Computed values

Task: estimate the r2SCAN result for SiGe(110) with a VSb2 overlayer.
Answer: interface energy 0.92 J/m²

Q: What does r2SCAN give for AlGaAs2(110) with a NbCrN overlayer?
A: The interface energy is 0.44 J/m².

Task: estimate the r2SCAN result for TiGe2 on InP(110).
Answer: interface energy 0.733 J/m²

Q: What does r2SCAN give for GaN(000-1) with a FeB4 overlayer?
A: The interface energy is 1.76 J/m².

Q: What does r2SCAN give for InAlAs2(001) with a W2B overlayer?
A: The interface energy is 2.08 J/m².

Task: estimate the r2SCAN result for GaN(10-10) with a ZrN overlayer.
Answer: interface energy 0.56 J/m²

Task: estimate the r2SCAN result for F-terminated diamond(110) with an Ag overlayer.
Answer: interface energy -3.75 J/m²

Task: estimate the r2SCAN result for TiAl on AlSb(110).
Answer: interface energy 1.06 J/m²

Task: estimate the r2SCAN result for AlP(110) with a Nb overlayer.
Answer: interface energy 0.466 J/m²

Q: What does r2SCAN give for β-Ga2O3(001) with a VSi2 overlayer?
A: The interface energy is 1.75 J/m².

Q: What does r2SCAN give for AlGaAs2(001) with a CoSi2 overlayer?
A: The interface energy is 1.59 J/m².

Q: What does r2SCAN give for AlP(001) with a MgIr2 overlayer?
A: The interface energy is 0.67 J/m².

Q: What does r2SCAN give for Ni3Ge on 4H-SiC(0001)?
A: The interface energy is 1.13 J/m².

Task: estimate the r2SCAN result for Ni2In on InP(001).
Answer: interface energy 0.28 J/m²

Q: What does r2SCAN give for AlGaN2(000-1) with an YPt2 overlayer?
A: The interface energy is 1.38 J/m².

Q: What does r2SCAN give for VPt3 on InP(110)?
A: The interface energy is 0.14 J/m².